Calculated properties

| crystal | symmetry | theory | result |
|---|---|---|---|
| tetragonal strontium calcium titanium oxide Sr$_{2}$CaTi$_{2}$O$_{7}$ | I4mm, tetragonal | PBE | directionally averaged hole effective mass (harmonic mean) 1.359 m_0 |
| hexagonal yttrium telluride YTe | P6$_{3}$/mmc, hexagonal | r2SCAN | crystallographic density D$_{x}$ 6.11 g cm⁻³; energy relative to competing phases -27 meV per atom; atomisation energy per atom 4.75 eV per atom; density of states at the Fermi energy 0.40 per eV per atom |